DFT results

Q: What does DFT-r2SCAN give for cubic CaY12Ni6 (space group Im-3, No. 204)?
A: The frequency of the uppermost Ni NQR line is 14.4 MHz.

Q: What does DFT-r2SCAN give for LaPd3Rh4O12 (space group Im-3)?
A: The frequency of the uppermost O NQR line is 1.76 MHz.

Q: What does r²SCAN+U give for cubic AcMn3Ga4O12 (space group Im-3, No. 204)?
A: The frequency of the uppermost O NQR line is 1.30 MHz.

Q: What does DFT-r2SCAN give for cubic KSrIrH6 (space group F-43m, No. 216)?
A: The frequency of the uppermost H NQR line is 0.062 MHz.

Q: What does DFT-r2SCAN give for cubic Ra2MgUO6 (space group Fm-3m, No. 225)?
A: The frequency of the uppermost O NQR line is 0.238 MHz.

Task: estimate the r²SCAN+rVV10 result for cubic Tl2CuRhBr6 (space group Fm-3m, No. 225).
Answer: frequency of the uppermost Br NQR line 162 MHz

Task: estimate the DFT-r2SCAN result for cubic K2HfTeO6 (space group Fm-3m, No. 225).
Answer: frequency of the uppermost O NQR line 2.25 MHz